- Ta4AlSi (100) (I422, no. 97), 9.3 Å slab: SOGGA computed E_g 0.00 eV
- Cu8Ti15TaO40 (P1, no. 1): HSE06 computed E_g 1.46 eV
- BaSr2Pd (Cmcm), (001) surface, 20.7 Å film: HSE06 computed E_g 0.00 eV
- HfIrPtNi (Pmmm, no. 47), with the lattice vectors of TiIrPtNi: HSE06 computed E_g 0.00 eV
- GaBO3 (Pnma, no. 62): HSE06 computed E_g 5.80 eV
- KNbS3 (Amm2, no. 38), uniaxial ε_[001] = -3.6%, ε_⊥ = 0: LDA computed E_g 0.00 eV
- LiUAsN (P4/nmm, no. 129): HSE06 computed E_g 0.00 eV
- Mg3ZnO4 (P4/mmm): HSE06 computed E_g 4.53 eV
- ordered Cs0.5K0.5Si (R3, no. 146): HSE06 computed E_g 1.81 eV
- hydrophilite (CaCl2): r2SCAN computed E_g 6.19 eV; vs measured: band gap 10.5 eV (single crystal, XPS and quantum yield)
- Sr3As2 (Fdd2, no. 43): HSE06 computed E_g 1.44 eV
- Na2U2HfTe6 (C2/m, no. 12): HSE06 computed E_g 0.40 eV
- InTi5Te8 (C2/m, no. 12): HSE06 computed E_g 0.17 eV
- YSc3Zn4 (P4/mmm, no. 123): PBEsol computed E_g 0.00 eV
- ScOI (C2/m): r2SCAN+D3(BJ) computed E_g 2.32 eV
- Ta3V8Pt (R3m, no. 160): r2SCAN computed E_g 0.00 eV
- ordered Ta0.5Nb1.5P3O12 (R3, no. 146): HSE06 computed E_g 0.78 eV
- FeOs2GaAlSi3 (P-1, no. 2): r2SCAN computed E_g 0.31 eV
- ordered ZrMo1.5W0.5O8 (P1, no. 1), under biaxial strain of +1% in the (001) plane, other dimensions fixed: HSE06 computed E_g 4.39 eV
- ordered Cd0.25Zn0.75Se0.25Te0.75 (Amm2, no. 38), (010) plane strained biaxially by -0.5%: M08-HX computed E_g 4.29 eV
- Na2CaHfO4 (P2/m): HSE06 computed E_g 5.34 eV
- InGa5Te3Se3 (Cm, no. 8), P = 1 GPa: HSEsol computed E_g 1.48 eV
- La2O(CN2)2 (C2/c, no. 15): r2SCAN computed E_g 3.70 eV
- GaCr3VTe8 (R3m, no. 160): HSE06 computed E_g 0.00 eV
- GaHfMoO6 (P42nm, no. 102): HSE06 computed E_g 2.31 eV
- CaCuOS (P63mc, no. 186): TM computed E_g 0.00 eV
- PdIn2F5 (P4/mmm, no. 123), (001) plane strained biaxially by -1%: AM05 computed E_g 0.00 eV
- Sr2Au6GaSn (Pmmn, no. 59): r2SCAN computed E_g 0.00 eV
- Ga2AlNP2 (I-4m2), -3.6% biaxial strain in the (001) plane, other dimensions held: rSCAN computed E_g 0.92 eV
- GePdNi2Si2 (P4mm, no. 99), with the lattice vectors of PtPdNi2Si2: r2SCAN computed E_g 0.00 eV
- NaCaGd2Y3O5Br2Cl4 (Cm): HSE06 computed E_g 0.87 eV
- Ta3VS6 (P6322, no. 182): HSE06 computed E_g 0.00 eV; vs measured: band gap 0 eV (metallic, no gap)